Calculated properties

At the r2SCAN level, CaHgO2 (P6_3/mmc, hexagonal) shows a cell volume (8 atoms) of 138.0 Å³.
According to HSE06, KLaSnF6 (P3, trigonal) has a cell volume (9 atoms) of 145.1 Å³.
According to MACE-MPA-0 (machine-learned potential), Fe3Co2 (Fmmm) has a cell volume (20 atoms) of 233.0 Å³ and a volume per atom of 11.65 Å³.
At the HSE06 level, Nb3Ru4In (R-3m) shows a cell volume (hexagonal axes, 24 atoms) of 374.7 Å³.
At the HSE06 level, Pb2CdSTe2 (P-3m1, trigonal) shows a cell volume (Z = 1) of 177.2 Å³.
According to r²SCAN+rVV10, BiMnCrTe4 (R3m, rhombohedral) has a cell volume (hexagonal axes) of 591.6 Å³ and a number of formula units Z of 3.
At the rigid-ion Morse (force field) level, SnO2 (R32) shows a cell volume (hexagonal axes, 27 atoms) of 783.8 Å³ and a volume per atom of 29.03 Å³.
According to r²SCAN+D4, α-Na2B4O7 (P-1) has a cell volume (Z = 4) of 574.6 Å³.
At the r²SCAN+rVV10 level, ErTl7 (Fm-3m, cubic) shows a cell volume (32 atoms) of 869.1 Å³.
According to r2SCAN, Y6SnSe3S2 (C2/m, monoclinic) has a cell volume (Z = 2) of 579.6 Å³.
At the r2SCAN level, La8Ac3Cr4ThN20 (P4, tetragonal) shows a cell volume (Z = 1) of 540.0 Å³.
At the PBEsol level, W7Mo (C2/m, monoclinic) shows a cell volume of 250.3 Å³ and a number of formula units Z of 2.
According to LDA, Ti3Al5 (Pmm2, orthorhombic) has a cell volume of 125.3 Å³ and a number of formula units Z of 1.
According to r2SCAN, Zr5TiN6 (P-6m2, hexagonal) has a cell volume of 139.8 Å³, a number of formula units Z of 1 and a volume per atom of 11.65 Å³.
According to r²SCAN+rVV10, Li5Bi6 (Immm, orthorhombic) has a cell volume of 546.0 Å³ and a number of atoms in the cell of 22.
According to r2SCAN, Ba2Ge3O8 (P-3, trigonal) has a cell volume (Z = 1) of 202.7 Å³ and a volume per atom of 15.59 Å³.